Simulation summary

Q: What does r²SCAN+rVV10 give for monoclinic K2Sc2TeS6 in C2/m, no. 12?
A: The hole eff. mass (b direction) is 0.79 m_e, the hole mass along the a-axis is 1.0 m_e and the hole effective mass perpendicular to the ab plane is 12 m_e.

Task: estimate the r2SCAN meta-GGA result for monoclinic KEuGe2O6 in C2/c, no. 15.
Answer: hole eff. mass (b direction) 25 m_e, hole effective mass at 18 degrees from the crystallographic c direction 28 m_e and hole effective mass at 18 degrees from the direction perpendicular to the bc plane 34 m_e

Q: What does r²SCAN+rVV10 give for monoclinic C13H21NO4S in C2, no. 5?
A: The hole eff. mass (14° from [101]) is 20 m_e, the hole eff. mass (b direction) is 29 m_e and the hole eff. mass (8° from [10−1]) is 32 m_e.

Task: estimate the r²SCAN+rVV10 result for monoclinic TaMoS4 in Pm, no. 6.
Answer: hole eff. mass (b direction) 0.78 m_e, hole mass along the a-axis 0.84 m_e and hole effective mass perpendicular to the ab plane 13 m_e

Q: What does r²SCAN+rVV10 give for monoclinic LiCa2LaSe4 in P2/m, no. 10?
A: The hole effective mass at 9 degrees from the direction perpendicular to the bc plane is 0.57 m_e, the hole effective mass at 9 degrees from the crystallographic c direction is 1.4 m_e and the hole eff. mass (b direction) is 2.3 m_e.

Q: What does r²SCAN+rVV10 give for hexagonal UHCl2 in P6_3/mmc, no. 194?
A: The ab-plane hole mass is 18 m_e.

Q: What does r²SCAN+rVV10 give for triclinic C14H14CdN2O5 in P-1, no. 2?
A: The hole eff. mass (18° from [111]) is 6.0 m_e and the hole mass m_h at 20° off the b-axis is 7.8 m_e.

Task: estimate the r²SCAN+rVV10 result for α-BeI2.
Answer: hole mass along the a-axis 1.5 m_e, hole eff. mass (c direction) 2.2 m_e and hole eff. mass (b direction) 2.4 m_e

Q: What does r2SCAN meta-GGA give for hexagonal Li8TiO6 in P6_3cm, no. 185?
A: The ab-plane hole mass is 6.2 m_e and the hole eff. mass (c direction) is 20 m_e.

Q: What does r²SCAN+U+rVV10 give for trigonal Mn2IBr3 in P-3m1, no. 164?
A: The ab-plane hole mass is 1.2 m_e.

Task: estimate the r²SCAN+rVV10 result for triclinic C12H8N6O2S2 in P-1, no. 2.
Answer: hole effective mass at 7 degrees from the crystallographic c direction 8.6 m_e and hole effective mass at 19° from the normal to the ac plane 49 m_e

Task: estimate the r²SCAN+rVV10 result for orthorhombic CaY2Se4 in Imma, no. 74.
Answer: hole eff. mass (b direction) 0.57 m_e, hole eff. mass (c direction) 1.1 m_e and hole mass along the a-axis 2.2 m_e

Task: estimate the r2SCAN meta-GGA result for tetragonal Ca3Cu2O4F2 in I4/mmm, no. 139.
Answer: ab-plane hole mass 0.33 m_e

Task: estimate the r2SCAN meta-GGA result for orthorhombic Na3RhH4 in Cmcm, no. 63.
Answer: hole mass along the a-axis 0.31 m_e, hole eff. mass (c direction) 23 m_e and hole eff. mass (b direction) 32 m_e

Task: estimate the r²SCAN+rVV10 result for Mg2SiTe4 in I-42m.
Answer: ab-plane hole mass 1.1 m_e and hole eff. mass (c direction) 1.8 m_e

Task: estimate the r²SCAN+rVV10 result for C10H9BrO3 in P21.
Answer: hole eff. mass (b direction) 4.2 m_e and hole mass along the a-axis 7.3 m_e